Calculated properties

| Formula | Theory | Work of separation [J/m²] | Shortest distance across [Å] | Interface dipole [eV] |
|---|---|---|---|---|
| orthorhombic Te₂SO₇ (010) with a tetragonal InGaSb₂ (001) [zincblende (100)] overlayer | r2SCAN+rVV10 | 0.171 | 2.74 | -0.00942 |